Ba2LaO6Ru (space group P-1), Mn_Ru, substitution level 1/4; r²SCAN (remark: not the ground state); unit-cell edge length a 6.008 angstrom; unit-cell parameter b 6.011 angstrom; cell parameter along the c axis 6.029 angstrom; average bond length at the dopant site (6 nearest neighbors) 1.937 angstrom; change in cell volume per atom -1.068 %